First-principles data

With r2SCAN+rVV10, we obtain for La2SnSe4 (I212121) a lowest optical vibration of -20 cm⁻¹ and a highest vibration at Γ, with the longitudinal shift of 203 cm⁻¹.
With DFT (r2SCAN), we obtain for Al3Rb2Cs2F13 (P4/mmm) a net magnetic moment of 0.0 μB per atom.